NiPtCuGa [F-43m]; r²SCAN; bulk modulus B: 196 GPa